Compound, Space group, Method, Result
GaPd₄La₂Sb₃, P4̄m2, r2SCAN meta-GGA, electric field gradient Vzz at La -3.25 ×10²¹ V/m²; ηQ(La) 0.72; La NQCC (absolute value) 16.2 MHz; highest ν_NQR(La) 3.28 MHz; electric field gradient Vzz at Ga -6.39 ×10²¹ V/m²; ηQ(Ga) 0.00
Ga₂Pd₇Ba₃, R3̄m, r2SCAN meta-GGA, electric field gradient Vzz at Ga -7.95 ×10²¹ V/m²; ηQ(Ga) 0.00; Ga NQCC (absolute value) 32.9 MHz; highest ν_NQR(Ga) 16.4 MHz
Bi₃CeNa₃Se₈, R3̄m, r2SCAN+rVV10, electric field gradient Vzz at Bi -4.22 ×10²¹ V/m²; ηQ(Bi) 0.71; Bi NQCC (absolute value) 43.0 MHz; highest ν_NQR(Bi) 6.87 MHz
Np3As4, I-43d, r2SCAN meta-GGA, electric field gradient Vzz at As -2.82 ×10²¹ V/m²; ηQ(As) 0.61; As NQCC (absolute value) 21.2 MHz; highest ν_NQR(As) 11.2 MHz
HfCrAl6, P4/mmm, r2SCAN meta-GGA, electric field gradient Vzz at Hf -1.23 ×10²¹ V/m²; ηQ(Hf) 0.00; Hf NQCC (absolute value) 100 MHz; highest ν_NQR(Hf) 21.5 MHz; electric field gradient Vzz at Cr 0.49 ×10²¹ V/m²; ηQ(Cr) 0.00
PdYbH₃, Pm3̄m, r2SCAN meta-GGA, electric field gradient Vzz at Yb 0.00 ×10²¹ V/m²; electric field gradient Vzz at Pd 0.00 ×10²¹ V/m²; electric field gradient Vzz at H 0.47 ×10²¹ V/m²; ηQ(H) 0.00; H NQCC (absolute value) 0.032 MHz; highest ν_NQR(H) 0.024 MHz
Pd₃MgBa₂Sb₄, P4̄m2, r2SCAN+rVV10, electric field gradient Vzz at Ba 4.08 ×10²¹ V/m²; ηQ(Ba) 0.54; Ba NQCC (absolute value) 23.3 MHz; highest ν_NQR(Ba) 12.2 MHz; electric field gradient Vzz at Mg -0.20 ×10²¹ V/m²; ηQ(Mg) 0.00
NiFeCr, I4mm, r2SCAN meta-GGA, electric field gradient Vzz at Cr -3.09 ×10²¹ V/m²; ηQ(Cr) 0.00; Cr NQCC (absolute value) 11.2 MHz; highest ν_NQR(Cr) 5.61 MHz; electric field gradient Vzz at Fe -2.35 ×10²¹ V/m²; ηQ(Fe) 0.00
Pd₈Sc₂Te, P4/mmm, r2SCAN meta-GGA, electric field gradient Vzz at Sc 0.05 ×10²¹ V/m²; ηQ(Sc) 0.00; Sc NQCC (absolute value) 0.276 MHz; highest ν_NQR(Sc) 0.059 MHz; electric field gradient Vzz at Te 4.38 ×10²¹ V/m²; ηQ(Te) 0.00
Fe₉NbSc₂, R3̄m, r2SCAN meta-GGA, electric field gradient Vzz at Sc 0.75 ×10²¹ V/m²; ηQ(Sc) 0.00; Sc NQCC (absolute value) 3.97 MHz; highest ν_NQR(Sc) 0.851 MHz; electric field gradient Vzz at Nb 8.12 ×10²¹ V/m²; ηQ(Nb) 0.00
KAgSe, P4/nmm, r2SCAN+rVV10, electric field gradient Vzz at Se 6.29 ×10²¹ V/m²; ηQ(Se) 0.00
Au₂MgSc₃, Pmc2₁, r2SCAN meta-GGA, electric field gradient Vzz at Mg 0.29 ×10²¹ V/m²; ηQ(Mg) 0.79; Mg NQCC (absolute value) 1.39 MHz; highest ν_NQR(Mg) 0.382 MHz
Gd₃LaO₄Br₄, Amm2, r2SCAN+rVV10, electric field gradient Vzz at La 7.01 ×10²¹ V/m²; ηQ(La) 0.19; La NQCC (absolute value) 34.9 MHz; highest ν_NQR(La) 7.46 MHz
ZrHf₃CN₃, Pm3̄m, r2SCAN meta-GGA, electric field gradient Vzz at Hf -21.1 ×10²¹ V/m²; ηQ(Hf) 0.00; Hf NQCC (absolute value) 1720 MHz; highest ν_NQR(Hf) 369 MHz; electric field gradient Vzz at Zr 0.00 ×10²¹ V/m²; electric field gradient Vzz at C 0.00 ×10²¹ V/m²
C₂₂H₁₈CuLu₂N₂O₁₈, P1̄, r2SCAN+rVV10, electric field gradient Vzz at N -5.81 ×10²¹ V/m²; ηQ(N) 0.09; N NQCC (absolute value) 2.87 MHz; highest ν_NQR(N) 2.22 MHz; electric field gradient Vzz at Lu 5.83 ×10²¹ V/m²; ηQ(Lu) 0.48
C₁₈H₁₂CrF₆, P1̄, r2SCAN+rVV10, electric field gradient Vzz at Cr -3.68 ×10²¹ V/m²; ηQ(Cr) 0.11; Cr NQCC (absolute value) 13.3 MHz; highest ν_NQR(Cr) 6.68 MHz
C₁₈H₁₂N₂O₂, P1̄, r2SCAN+rVV10, electric field gradient Vzz at O -13.5 ×10²¹ V/m²; ηQ(O) 0.48; O NQCC (absolute value) 8.36 MHz; highest ν_NQR(O) 2.41 MHz; electric field gradient Vzz at N -5.78 ×10²¹ V/m²; ηQ(N) 0.51
Co₂Mg₂Y₇, Imm2, r2SCAN meta-GGA, electric field gradient Vzz at Co 5.86 ×10²¹ V/m²; ηQ(Co) 0.94; Co NQCC (absolute value) 59.6 MHz; highest ν_NQR(Co) 11.6 MHz
La2Au3InAl4, P-4m2, r2SCAN meta-GGA, electric field gradient Vzz at La 7.01 ×10²¹ V/m²; ηQ(La) 0.36; La NQCC (absolute value) 34.9 MHz; highest ν_NQR(La) 7.38 MHz; electric field gradient Vzz at In -14.8 ×10²¹ V/m²; ηQ(In) 0.00
SnPt₃Ni, Pnma, r2SCAN meta-GGA, electric field gradient Vzz at Ni 5.73 ×10²¹ V/m²; ηQ(Ni) 0.25; Ni NQCC (absolute value) 22.4 MHz; highest ν_NQR(Ni) 11.3 MHz; electric field gradient Vzz at Sn -5.07 ×10²¹ V/m²; ηQ(Sn) 0.22
ZnGdAsO, P4/nmm, r2SCAN meta-GGA, electric field gradient Vzz at Gd 15.7 ×10²¹ V/m²; ηQ(Gd) 0.00; Gd NQCC (absolute value) 483 MHz; highest ν_NQR(Gd) 242 MHz; electric field gradient Vzz at Zn -0.86 ×10²¹ V/m²; ηQ(Zn) 0.00
C4H8O8V, Aea2, r2SCAN+U+rVV10, electric field gradient Vzz at V 0.47 ×10²¹ V/m²; ηQ(V) 0.63; V NQCC (absolute value) 0.591 MHz; highest ν_NQR(V) 0.121 MHz
Y₆CN₂S₂, C2/m, r2SCAN meta-GGA, electric field gradient Vzz at S 1.31 ×10²¹ V/m²; ηQ(S) 0.58; S NQCC (absolute value) 2.19 MHz; highest ν_NQR(S) 1.16 MHz
ZrAl₂Ba₃O₈, P3̄m1, r2SCAN meta-GGA, electric field gradient Vzz at Al -3.07 ×10²¹ V/m²; ηQ(Al) 0.00; Al NQCC (absolute value) 10.9 MHz; highest ν_NQR(Al) 3.26 MHz; electric field gradient Vzz at Zr -2.12 ×10²¹ V/m²; ηQ(Zr) 0.00